Task: estimate the r2SCAN meta-GGA result for monoclinic VAlGaInAs4 in Pm, no. 6.
Answer: mean Al–neighbor distance (4 nearest neighbors) 2.470 Å and mean V–neighbor distance (4 nearest neighbors) 2.480 Å